r2SCAN+rVV10 predicts that BeZnSi2As4 [I-4] has a density of 4.47 g/cm³, an energy above competing phases of 10 meV/atom and a cohesive energy of 3.70 eV/atom.

r2SCAN+rVV10 gives AgCuMgSiTe4 [Pc] a density of 5.25 g/cm³ and a cohesive energy of 3.30 eV/atom.

r2SCAN gives monoclinic Sn2Hf5 [C2/m] a density of 12.29 g/cm³, an energy above competing phases of 49 meV/atom, a cohesive energy of 5.76 eV/atom and a states at Fermi level of 0.64 per eV per atom.

r2SCAN+rVV10 predicts that BaLa2AlO4N [I4/mcm] has a density of 6.32 g/cm³, an energy above competing phases of 83 meV/atom and a cohesive energy of 6.40 eV/atom.

r2SCAN predicts that monoclinic GaSiO2 [P21/c] has a density of 3.47 g/cm³, an energy above competing phases of 275 meV/atom and a cohesive energy of 5.29 eV/atom.

r2SCAN gives monoclinic GaIn2AgCs2Te6 [C2/c] a density of 5.01 g/cm³, an energy above competing phases of -3 meV/atom and a cohesive energy of 2.87 eV/atom.

PBEsol gives AuBiW2O8 [P-1] a density of 8.996 g/cm³, a mean distance to the nearest neighbour of 1.891 Å, a lattice constant a of 5.084 Å, a lattice constant b of 6.037 Å, a lattice constant c of 6.237 Å and a mean distance from the Au site to its 2 nearest neighbours of 1.978 Å.

r2SCAN gives Cu2Cd5InS8 [Pm] a density of 4.74 g/cm³, an energy above competing phases of 42 meV/atom, a cohesive energy of 3.11 eV/atom and a states at Fermi level of 0.42 per eV per atom.

PBEsol predicts that hexagonal ZnCsP [P63/mmc] has a density of 4.629 g/cm³, a mean distance to the nearest neighbour of 2.802 Å, a lattice constant a of 4.073 Å, a lattice constant c of 11.45 Å and a mean distance from P to its 3 nearest neighbours of 2.352 Å.

r2SCAN gives monoclinic W3Cs8TeO16 [Pm] a density of 5.02 g/cm³, an energy above competing phases of 0 meV/atom and a cohesive energy of 4.92 eV/atom.

HSE06 predicts that tetragonal TiSr3GeO7 [I4mm] has a density of 5.495 g/cm³, a mean distance to the nearest neighbour of 2.072 Å, a lattice constant a of 3.866 Å, a lattice constant c of 20.03 Å and a mean distance from the Ge site to its 6 nearest neighbours of 1.913 Å.

r2SCAN+U gives orthorhombic TaCoBa2O6 [Immm] a density of 7.66 g/cm³ and a formation energy with spin-orbit coupling of -2.826 eV/atom.

r2SCAN predicts that orthorhombic GaAgTi [Amm2] has a density of 7.646 g/cm³, a mean distance to the nearest neighbour of 2.666 Å, a lattice constant a of 2.906 Å, a lattice constant b of 4.412 Å, a lattice constant c of 7.639 Å and a mean distance from the Ti site to its 14 nearest neighbours of 2.928 Å.

r2SCAN+rVV10 predicts that trigonal Ti3S4F [P-3c1] has a density of 3.56 g/cm³, an energy above competing phases of 63 meV/atom, a cohesive energy of 5.43 eV/atom and a states at Fermi level of 0.52 per eV per atom.

r2SCAN gives cubic Al4MnY [F-43m] a density of 3.79 g/cm³, an energy above competing phases of 187 meV/atom, a cohesive energy of 3.86 eV/atom and a states at Fermi level of 0.45 per eV per atom.

r2SCAN predicts that orthorhombic Sn2Ga2Ti [Amm2] has a density of 6.57 g/cm³, an energy above competing phases of 85 meV/atom, a cohesive energy of 3.58 eV/atom and a states at Fermi level of 0.36 per eV per atom.

PBEsol predicts that Mn4Pd8MgGaBi2 [C2/m] has a density of 10.31 g/cm³, a mean distance to the nearest neighbour of 2.629 Å, a lattice constant a of 15.16 Å, a lattice constant b of 4.400 Å, a lattice constant c of 7.731 Å and a β of the conventional cell of 98.62 °.

r2SCAN predicts that monoclinic Cs3C2Br [Cm] has a density of 2.96 g/cm³, an energy above competing phases of 226 meV/atom and a cohesive energy of 3.58 eV/atom.

r2SCAN+U predicts that orthorhombic Mn8Ba8O23 [Amm2] has a density of 5.91 g/cm³ and an energy above competing phases of -4 meV/atom.

a learned potential gives glassy La0.54Si0.46O1.53N0.133 a density of 4.813 g/cm³, a number density of 67.554 atoms/nm³ and a mean coordination of the cations of 5.795.

r2SCAN gives orthorhombic Fe4O5 [Cmcm] a density of 5.73 g/cm³, an energy above competing phases of 90 meV/atom, a cohesive energy of 5.16 eV/atom and a states at Fermi level of 0.23 per eV per atom.

a learned potential predicts that glassy Ge25As16Si13Se46 has a density of 4.101 g/cm³, a number density of 35.218 atoms/nm³ and a mean coordination of 2.914.

r2SCAN gives LiAl3 [R-3m] a density of 2.25 g/cm³, an energy above competing phases of 78 meV/atom, a cohesive energy of 3.11 eV/atom and a states at Fermi level of 0.36 per eV per atom.

r2SCAN+rVV10 gives glassy 51.9BaO-24.4B2O3-23.7Al2O3 (mol%) (remark: a learned potential made the glass) a density of 3.886 g/cm³, a Young's modulus of 50.899 GPa, a mean coordination of the cations of 4.961, a mean bond length of 2.246 Å and a formation energy of -3.059 eV/atom.